Simulation summary

| crystal | space group | system | functional | remark | result | lab value |
|---|---|---|---|---|---|---|
| Ni2TaTe2Se | No. 11 | - | r2SCAN+rVV10 | - | Im ε_inter at ħω = 0.5 eV 21; Im ε_inter at ħω = 0.75 eV 11; Im ε_inter at ħω = 1 eV 8.1; Im ε_inter at ħω = 1.25 eV 9.1; Im ε_inter at ħω = 1.5 eV 9.8; Im ε_inter at ħω = 2 eV 12 | - |
| cubic ZrC | - | with r2SCAN cell and atomic positions | RPA | from hcp Zr | heat of formation -1.00 eV/atom | formation enthalpy = -188 kJ/mol, or -0.974 eV/atom (298 K) |
| LuHfTaO6 | P212121 | (201) surface, against: GaAs | band alignment (HSE06, as a correction to r2SCAN) | about 0.8 eV less on a face of like energy | barrier height for electron injection from GaAs (HSE06) 2.23 eV | - |
| CuCo2Al3 | I4/mmm | - | r2SCAN meta-GGA | - | unit-cell edge length a 4.017 angstrom; c 17.52 angstrom; calculated density 6.166 g/cm^3; average nearest-neighbor distance 2.452 angstrom; smallest first-neighbour distance of aluminum 2.430 angstrom; d_max from Al to its first coordination shell 2.969 angstrom | - |
| kanonaite (AlMnSiO5) | - | - | r2SCAN+U | - | Neel temperature 94 K; MFA critical temperature Tc 233 K; Curie-Weiss temperature θCW -182 K; magnon bandwidth 27 meV; highest magnon speed 10 km/s; minimum spin-wave velocity 6.6 km/s | - |
| BeCdZn2S4 | R3m | - | r2SCAN meta-GGA | - | electron effective mass 0.23 m0 | - |
| CePbK2S4 | No. 10 | - | r2SCAN+rVV10 | - | number of electrons in occupied 4f states per Ce atom 1.0; occupied Ce 4f band centre relative to the VBM -1.20 eV; number of electrons in occupied 3p states per S atom 4.8; occupied S 3p band centre relative to the VBM -1.88 eV | - |
| ThSrI6 | No. 148 | - | r2SCAN meta-GGA | without LO-TO splitting | top zone-centre optical mode 138 cm-1 | - |
| PdCuKF6 | No. 3 | - | r2SCAN meta-GGA | - | hole effective mass along the a axis 6.7 m0 | - |
| ordered Ba3Sb0.5P1.5 | No. 11 | at T = 300 K | r2SCAN+rVV10 | - | a-axis lattice thermal conductivity 0.77 W/mK; phonon thermal conductivity along b 1.5 W/mK; lattice thermal conductivity along [001] 1.0 W/mK | - |
| RuLa2LiO6 | No. 12 | substitutional cobalt on the ruthenium site, site fraction 1/4 | HSE06 hybrid DFT | not the ground state; doubtful: it includes the strain energy of another functional's geometry | substitution energy 2.01 eV | - |
| Pm-3m YbPd(111)/P6_3mc CdSe(10-10) | - | - | r2SCAN+rVV10 | - | shortest interatomic distance across the interface 2.65 angstrom | - |
| SnAg3Ba(100) surface | No. 107 | 5.0 Å slab | r2SCAN meta-GGA | - | surface formation energy 0.70 J m⁻² | - |
| Sn4La5 | No. 12 | - | r2SCAN meta-GGA | - | density of electronic states at εF 0.58 per eV per atom | - |
| CsBaPSe4 | P21/m | - | r2SCAN+rVV10 | - | first-neighbor distance r(P–Se) 2.18 angstrom; first-neighbor distance r(Ba–Se) 3.24 angstrom; first-neighbor distance r(Cs–Se) 3.66 angstrom | - |
| silicon-arsenic-selenium glass (16 at.% Si, 22 at.% As and 62 at.% Se) | - | - | r2SCAN with HSE06's shift | a learned potential made the glass | refractive index n at λ = 1550 nm 2.427 | - |